Crystal & Space group & Theory & Result \\
\hline
GeSc2SeTe3 & Imm2, #44 & r2SCAN+rVV10 & conventional cell volume (Z = 2) 384.0 Å³ \\
InGa2Al3P6 & P3m1, #156 & WC & unit cell volume (12 atoms) 255.4 Å³ \\
Al3InGa2P2Sb4 & C2, #5 & PET-MAD-S 1.6 (machine-learned potential) & unit cell volume (24 atoms) 644.9 Å³ \\
orthorhombic ZnAs & - & HSEsol & cell volume V 304.2 Å³; number of formula units Z 8; volume per atom 19.01 Å³ \\
Te2As2S & C2/m, #12 & PBE+D3(BJ) & conventional cell volume (Z = 4) 493.1 Å³ \\
Ca3Zn4 & Immm, #71 & HSE06 & unit cell volume (Z = 2) 354.4 Å³ \\
Ag2GaBS4 & I-4 & LDA & unit cell volume 285.6 Å³; number of formula units Z 2; volume per atom 17.85 Å³ \\
PdAsS & P213, #198 & r2SCAN & conventional cell volume (Z = 4) 215.0 Å³ \\